| Crystal | Space group | Case | Functional | Remark | Result | experimental value |
|---|---|---|---|---|---|---|
| amorphous Sb17Se83 | - | - | r²SCAN+rVV10 | a learned potential made the glass | ρ 4.707 g/cc; energy of formation -0.00893 eV atom⁻¹ | - |
| Zn3GeS4 | Pmm2 | - | DFT (r2SCAN) | - | mass density 3.841 g/cc; nearest-neighbor distance averaged over all atoms 2.363 angstrom; cell parameter a 3.834 angstrom; lattice parameter b 8.079 angstrom; unit-cell edge length c 5.541 angstrom; avg. NN distance at the Zn site (4 neighbors) 2.348 angstrom | - |
| sodium aurate | C2/m, No. 12 | - | DFT (r2SCAN) | - | mass density 7.84 g/cc; energy above the lowest-energy combination of other phases 9 meV/atom; cohesion energy 3.44 eV atom⁻¹ | - |
| SrRhHgGa2 | P4/mmm, No. 123 | - | DFT (r2SCAN) | - | mass density 7.388 g/cc; nearest-neighbor distance averaged over all atoms 2.627 angstrom; cell parameter a 4.757 angstrom; unit-cell edge length c 5.270 angstrom; avg. NN distance at the Rh site (6 neighbors) 2.464 angstrom | - |
| Ga5N2P2As | C2, No. 5 | C2-ordered | DFT (r2SCAN) | - | mass density 5.121 g/cc; nearest-neighbor distance averaged over all atoms 2.185 angstrom; cell parameter a 5.165 angstrom; lattice parameter b 24.96 angstrom; unit-cell edge length c 5.167 angstrom; conventional unit cell angle β 90.00 degrees | - |
| VMoPd | P4/nmm, No. 129 | - | DFT (r2SCAN) | - | mass density 9.59 g/cc | - |
| lead(II) sulfide | Pnma, No. 62 | - | r²SCAN+rVV10 | - | mass density 7.58 g/cc | PbS (Fm-3m): density = 7.5 g/cm³ (300 K) |
| Nb2SnB | P63/mmc, No. 194 | - | DFT-PBEsol | - | mass density 8.16 g/cc; energy above the lowest-energy combination of other phases 35 meV/atom; D(EF) 0.51 per eV per atom | - |
| Cu2Ta4O11 | C2/c, No. 15 | - | r²SCAN+U | - | mass density 8.17 g/cc | - |
| Ba3Ru2O7 | Cmmm, No. 65 | - | r²SCAN+rVV10 | - | mass density 7.02 g/cc | - |
| glassy Fe80B15Zr5 | - | - | DFT (r2SCAN) | a learned potential made the glass | ρ 7.37 g/cc | - |
| diiron boride | P-62m, No. 189 | - | DFT (r2SCAN) | - | mass density 7.34 g/cc; energy above the lowest-energy combination of other phases 78 meV/atom; cohesion energy 5.34 eV atom⁻¹; D(EF) 0.66 per eV per atom | Fe2B (tetragonal, I4/mcm): density = 7.32 g/cm³ |
| BeIn2SiN4 | I-42m, No. 121 | - | DFT (r2SCAN) | - | mass density 5.732 g/cc; nearest-neighbor distance averaged over all atoms 1.878 angstrom; cell parameter a 4.493 angstrom; unit-cell edge length c 9.263 angstrom; avg. NN distance at the In site (4 neighbors) 2.128 angstrom | - |
| ordered GaSe0.25S0.75 | Cmmm, No. 65 | - | DFT (r2SCAN) | - | mass density 5.115 g/cc; nearest-neighbor distance averaged over all atoms 2.606 angstrom; cell parameter a 7.523 angstrom; lattice parameter b 10.46 angstrom; unit-cell edge length c 3.747 angstrom; avg. NN distance at the Ga site (6 neighbors) 2.641 angstrom | - |
| Tc3CoRu9 | Pm, No. 6 | - | DFT (r2SCAN) | - | mass density 11.73 g/cc; energy above the lowest-energy combination of other phases 215 meV/atom; cohesion energy 6.02 eV atom⁻¹; D(EF) 0.86 per eV per atom | - |
| glassy Fe73Co15B12 | - | - | DFT (r2SCAN) | a learned potential made the glass; some cells are partly ordered | ρ 7.65 g/cc | - |